Simulation summary

OFR2 predicts that Ti2RhPtPb2 (space group No. 187) has a unit cell volume of 107.0 Å³ and a number of atoms in the cell of 6.
DFT (PBE) gives HfTiZr2O8 (space group I-42m) a unit cell volume of 269.4 Å³, a number of formula units Z of 2 and a volume per atom of 11.22 Å³.
r2SCAN meta-GGA predicts that CsCaAs (space group No. 129) has a unit cell volume of 223.7 Å³ and a number of atoms in the cell of 6.
r2SCAN meta-GGA gives Mg6SiGe3 (space group No. 71) a unit cell volume of 779.7 Å³ and a number of atoms in the cell of 40.
r2SCAN meta-GGA gives Zn3InSi (space group No. 143) a unit cell volume (60 atoms) of 1102 Å³ and a volume per atom of 18.37 Å³.
r²SCAN+rVV10 gives LaAcCl6 (space group No. 147) a unit cell volume (Z = 2) of 438.9 Å³.
DFT (PBEsol) gives WTiV2O8 (space group No. 8) a unit cell volume of 286.0 Å³, a number of formula units Z of 2 and a volume per atom of 11.92 Å³.
r²SCANh gives SrFeO4 (space group I41/amd) a unit cell volume of 364.3 Å³ and a number of formula units Z of 4.
r²SCAN+rVV10+SOC predicts that HfSb2 (space group No. 129) has a unit cell volume (Z = 2) of 143.3 Å³.
WC gives Lu2ScAlO6 (space group No. 12) a unit cell volume of 220.4 Å³ and a number of atoms in the cell of 20.
HSE06 hybrid DFT predicts that Au2B (space group No. 194) has a unit cell volume (Z = 2) of 86.00 Å³ and a volume per atom of 14.33 Å³.
r2SCAN meta-GGA predicts that AlPt2Zn2Ga2 (space group R-3m) has a unit cell volume (hexagonal axes, 21 atoms) of 324.4 Å³.
PBE+D3(BJ) gives GaSe (space group No. 225) a unit cell volume of 162.2 Å³ and a number of formula units Z of 4.
PET-OMat-S (machine-learned potential) predicts that Al4AsSb3 (space group No. 121) has a unit cell volume of 454.7 Å³ and a number of formula units Z of 2.
r2SCAN meta-GGA predicts that ScRh2Al (space group Fm-3m) has a unit cell volume of 236.5 Å³ and a number of atoms in the cell of 16.
LAK gives InGeSb2 (space group No. 166) a unit cell volume (hexagonal axes) of 336.9 Å³ and a number of formula units Z of 3.
r2SCAN meta-GGA gives Hf2ZrGeO8 (space group P-42m) a unit cell volume (12 atoms) of 127.7 Å³.
MACE-MPA-0 (machine-learned potential) gives AsO2 (space group P42/mnm) a unit cell volume of 67.63 Å³ and a number of formula units Z of 2.
r2SCAN meta-GGA predicts that LaPd2Ge2 (space group I4/mmm) has a unit cell volume (Z = 2) of 194.6 Å³ and a volume per atom of 19.46 Å³.
r2SCAN meta-GGA predicts that Sr2HfZrO6 (space group No. 14) has a unit cell volume of 274.9 Å³, a number of formula units Z of 2 and a volume per atom of 13.75 Å³.
r²SCAN+rVV10 gives ZnGa2Te2S2 (space group No. 5) a unit cell volume of 356.0 Å³ and a number of formula units Z of 2.
r²SCAN+rVV10 predicts that Cu2Se3 (space group No. 166) has a unit cell volume (hexagonal axes) of 1202 Å³ and a number of atoms in the cell of 60.
HSEsol+SOC gives TiNiAl4 (space group F222) a unit cell volume (Z = 4) of 350.7 Å³.
DFT (PBEsol) predicts that In2Ga6As2Bi5Sb (space group No. 42) has a unit cell volume of 1940 Å³ and a number of formula units Z of 4.